Calculated properties

Compound, Space group, Method, Result
barium cadmium bismuth antimonide (Ba3Cd2Bi2Sb2), "C2/m, no. 12", r2SCAN+rVV10, unit cell volume (18 atoms) 640.8 Å³; volume per atom 35.60 Å³
PdCu2Al intermetallic, "P4/mmm, no. 123", SCAN+rVV10, unit cell volume 50.53 Å³; number of formula units Z 1
chalcopyrite CuAlTe2, -, r2SCAN meta-GGA, cell volume (16 atoms) 437.8 Å³; volume per atom 27.36 Å³
HfMo4 intermetallic, "R-3m, no. 166", PET-OMat-S (machine-learned potential), "volume of the conventional unit cell (hexagonal axes, 15 atoms) 249.6 Å³"
yttrium carbide (Y3C), "R-3m, no. 166", r2SCAN meta-GGA, "volume of the unit cell (hexagonal axes, Z = 3) 309.1 Å³; volume per atom 25.76 Å³"
cesium gold sulfide (CsAuS2), "P4/mbm, no. 127", PBEsol+D3(BJ), unit cell volume (8 atoms) 213.8 Å³
Li2YScTe4, P2/m, r2SCAN meta-GGA, unit cell volume 220.5 Å³; number of formula units Z 1
CoPt3Si8, Cmmm, DFT (PBEsol), unit cell volume (24 atoms) 364.3 Å³
Ag2CuSn intermetallic, "P3m1, no. 156", vdW-DF-C09, unit-cell volume (4 atoms) 70.56 Å³
K3SrCm2O6, "C2/m, no. 12", r2SCAN meta-GGA, unit-cell volume (24 atoms) 415.7 Å³; volume per atom 17.32 Å³
GaInSSe, "R3m, no. 160", SevenNet-0 (machine-learned potential), cell volume V (hexagonal axes) 280.0 Å³; number of atoms in the cell 12
alpha-berlinite (AlPO4), -, DFT (PBE), unit cell volume 247.8 Å³; number of atoms in the cell 18